Computed values

Calculations on N substituting for O (N_O) in monoclinic wolframite NbO₄Sc (4g site at (0.28, 0.39, 0.06)) with DFT-HSE06 (remark: further charges may be stable) yield an emission width at 300 K (electron capture at charge 0) of 0.75 eV.
Calculations on Mn on In's site in AgCd2InS4 (space group I-42m) with r²SCAN+rVV10 with HSE06 band edges yield an emission width at 300 K (electron capture at charge 0) of 0.28 eV.
Calculations on W substituting for Y (W_Y) in YAG (Al₅O₁₂Y₃) with DFT-HSE06 yield an emission width at 300 K (electron capture at charge +2) of 0.78 eV.
Calculations on Bi on Pb's site in Pb6B10O21 (space group P-1) (site 2i at 0.24 0.26 0.06) with r²SCAN with HSE06 band edges (remark: further charges may be stable) yield an emission width at 300 K (hole capture at charge 0) of 0.76 eV.
Calculations on Mg substituting for Cu (Mg_Cu) in alpha-AlCl₄Cu with r²SCAN with HSE06 band edges yield an emission width at 300 K (hole capture at charge -1) of 0.58 eV.
Calculations on Ho substituting for Ba (Ho_Ba) in Ba₂S₄Ti (space group Pnma) (4c (0.02, 0.25, 0.17)) with r²SCAN+rVV10 with HSE06 band edges (remark: further charges may be stable) yield an emission width at 300 K (hole capture at charge 0) of 0.40 eV.
Calculations on a native C interstitial (Cᵢ) in Al₃BC₃ (space group P6₃cm) with r²SCAN with HSE06 band edges yield an emission width at 300 K (electron capture at charge -1) of 0.51 eV.
With r²SCAN with HSE06 band edges, we obtain for C substituting for O (C_O) in MoO₁₂Y₆ (space group R3̄) (crystallographic site 18f, atomic coordinates (0.03, 0.22, 0.4)) (remark: further charges may be stable) an emission width at 300 K (hole capture at charge +3) of 0.59 eV.
With r²SCAN with HSE06 band edges, we obtain for a vacancy on the In sublattice (V_In) in Ga₂InN₃ (space group Cmc2₁) (remark: further charges may be stable) an emission width at 300 K (hole capture at charge -1) of 0.32 eV.
Calculations on a vacancy on the Na sublattice (V_Na) in pectolite (Ca₂HNaO₉Si₃) with r²SCAN with HSE06 band edges (remark: further charges may be stable) yield an emission width at 300 K (electron capture at charge 0) of 0.79 eV.
With r²SCAN with HSE06 band edges, we obtain for Sr on Y's site in SrY2O4 (space group Pnma) (site 4c at 0.08 0.25 0.39) (remark: further charges may be stable) an emission width at 300 K (electron capture at charge 0) of 0.60 eV.
Calculations on vanadium substituting for Zn in zincite (OZn) with r²SCAN with HSE06 band edges (remark: further charges may be stable) yield an emission width at 300 K (electron capture at charge +3) of 0.62 eV.
With r²SCAN with HSE06 band edges, we obtain for As on S's site in RbPt2S3 (space group R-3m) an emission width at 300 K (hole capture at charge -1) of 0.27 eV.
With r²SCAN with HSE06 band edges, we obtain for a vacancy on the W sublattice (V_W) in CoLa₃O₆S₃W (space group P6₃/m) an emission width at 300 K (electron capture at charge -5) of 0.34 eV.
Calculations on a vacancy on the P sublattice (V_P) in KP₃Si₂ (space group C2/c) (crystallographic site 8f, atomic coordinates (0.15, 0.32, 0.82)) with r²SCAN with HSE06 band edges yield an emission width at 300 K (electron capture at charge +1) of 0.33 eV.
With DD-RSH-CAM, we obtain for Mg at an interstitial site (Mgᵢ) in rutile O₂Ti (space group P4₂/mnm) (remark: further charges may be stable) an emission width at 300 K (hole capture at charge +1) of 0.71 eV.